compound, symmetry, case, theory, remark, result
FeCo2RhN, P4/mmm, -, DFT-r2SCAN, -, distance between the nearest cobalt and nitrogen atoms 1.87 Å; distance between the nearest iron and nitrogen atoms 1.94 Å; distance between the nearest iron and rhodium atoms 2.65 Å
chalcopyrite copper aluminum disulfide, -, Gd atom occupying a Cu lattice site, r²SCAN with HSE06 band edges, 4f levels left out, acceptor ionization energy (0/1-) 2.84 eV; E(1-/2-) - E_VBM 3.09 eV
Hg2GeTe4, I-4, -1% biaxial strain in the (100) plane, DFT-PBEsol, -, mean atomic volume 31.6 Å3/atom
monoclinic BaZn2(PO4)2, "P21/c, No. 14", electron self-trapping, DFT-r2SCAN, -, energy gain of the trapped state over the delocalized state 0.06 eV; energy level below the conduction band minimum 2.18 eV; structural distortion energy ΔE_dist 2.12 eV
Cs3Bi2Br9, P-3m1, "Se on Br's site, site 3e at 0.5 0 0", r²SCAN+rVV10 with HSE06 band edges, -, zero-phonon line for electron capture in charge state 0 2.18 eV; reorganization energy for electron capture by the q = 0 defect 0.82 eV; mean phonon energy Eph for capture of an electron by the 0 charge state 14 meV; Huang–Rhys factor (lower bound) for electron capture in the 0 charge state 57.5; classical electron capture barrier for charge state 0 0.57 eV; PL peak position for radiative electron capture by the 0 charge state 1.36 eV
tetragonal BaLa2ZnS5, "I4/mcm, No. 140", "Zr atom occupying a La lattice site, in the growth that favours it most", r²SCAN with HSE06 band edges, -, defect formation enthalpy with the Fermi energy at midgap 0.73 eV
ZrPtCoZn, I-4m2, -, PET-OMat-S (machine-learned potential), without LO-TO splitting, maximum zone-center phonon frequency (no LO-TO splitting) 199 cm^-1
Sc3Pd2Ga4, C2/m, -, DFT-r2SCAN, -, Ga 4p PDOS per atom integrated over occupied states 2.4; centroid of the occupied Ga 4p PDOS (EF = 0) -2.83 eV